## orthorhombic ZrNi₆Zn₆ [#71]
r2SCAN meta-GGA results
conventional cell volume (26 atoms): 331.2 Å³

## TaV3Zn2C2 [P3m1]
DFT (PBEsol) results
unit cell volume: 98.31 Å³
number of formula units Z: 1
volume per atom: 12.29 Å³

## monoclinic CuNb₃O₈ [#14]
r2SCAN+rVV10 results
cell volume (Z = 4): 548.6 Å³

## LaAuAs2 [Fmm2]
r2SCAN meta-GGA results
conventional cell volume (Z = 8): 724.8 Å³

## monoclinic Ta₄CS₅ [#12]
DFT (PBEsol) results
unit cell volume (Z = 2): 332.3 Å³

## tetragonal NaGaSe₂ [#140]
PET-OMat-S (machine-learned potential) results
unit cell volume (Z = 4): 383.4 Å³

## trigonal Zr₂TaVN₄ [#156]
DFT (PBEsol) results
volume of the conventional unit cell (8 atoms): 84.69 Å³

## monoclinic KNa₃C₄N₄ [#6]
r2SCAN+D4 results
unit cell volume: 345.9 Å³
number of formula units Z: 1

## monoclinic SrCuIn [#12]
vdW-DF-cx results
remark: doubtful: it relaxed to a cell whose proportions differ from the given one's by over 8%
conventional cell volume (12 atoms): 294.6 Å³

## LiInSi2O6 [C2/c]
DFT (PBEsol) results
volume of the unit cell: 453.6 Å³
number of atoms in the cell: 40

## cubic BaO [#216]
DFT (PBEsol) results
cell volume V: 204.8 Å³
number of atoms in the cell: 8
volume per atom: 25.61 Å³

## rhombohedral Sr₄MgTe₅ [#166]
GAM results
volume of the unit cell (hexagonal axes): 1120 Å³
number of formula units Z: 3

## orthorhombic NaCaPd₂P₂ [#26]
r2SCAN meta-GGA results
conventional cell volume: 233.9 Å³
number of atoms in the cell: 12

## CuCoTe2 [P-3m1]
r2SCAN meta-GGA results
cell volume V: 77.40 Å³
number of formula units Z: 1

## tetragonal ZrAu [#129]
PET-OMAD-S (machine-learned potential) results
unit-cell volume (4 atoms): 77.27 Å³

## trigonal GeSiO₄ [#149]
rigid-ion Morse (force field) results
remark: doubtful
conventional cell volume: 226.3 Å³
number of formula units Z: 2

## In4GaScN6 [Cm]
GFN1-xTB (tight binding) results
volume of the unit cell (24 atoms): 330.6 Å³

## tetragonal In₂BiS [#123]
optB86b-vdW results
unit cell volume (Z = 1): 107.8 Å³

## tetragonal WCu₂Al [#123]
PET-OMAD-S (machine-learned potential) results
remark: doubtful: it relaxed to a cell whose proportions differ from the given one's by over 8%
unit cell volume: 52.61 Å³
number of atoms in the cell: 4
volume per atom: 13.15 Å³

## tetragonal Ho₅GaS₄ [#87]
r2SCAN meta-GGA results
unit cell volume: 430.2 Å³
number of formula units Z: 2

## Rb2MnBr6 [P-3m1]
r2SCAN+U results
cell volume (9 atoms): 295.3 Å³

## A15 Mo₃Al [#223]
r2SCAN+rVV10 results
cell volume V: 120.2 Å³
number of formula units Z: 2
volume per atom: 15.03 Å³

## tetragonal EuAg₂GaGe [#107]
MACE-MPA-0 (machine-learned potential) results
unit cell volume (10 atoms): 215.5 Å³

## NaScO2 [P63/mmc]
TM results
unit cell volume (Z = 2): 94.85 Å³
volume per atom: 11.86 Å³